Computed values

compound, space group, case, theory, result
tetragonal BeAg2Br4, I-42m, -, PET-OMAD-S (machine-learned potential), frequency of the lowest Γ-point optical mode (negative values denote imaginary frequencies) 25.68 cm-1
FrAu3S2, P-3m1, on the lattice of FrAg3S2, PBEsol, frequency of the lowest Γ-point optical mode (negative values denote imaginary frequencies) 29.80 cm-1; average electronic part of the relative permittivity 6.380; direction-averaged n(0) 2.526; optical anisotropy Δn (n_e − n_o) -0.827